orthorhombic Al2SiO5 (space group Pnnm) / r²SCAN / centroid of the Al-projected phonon DOS 433 1/cm / centroid of the Si-projected phonon DOS 601 1/cm / centroid of the O-projected phonon DOS 548 1/cm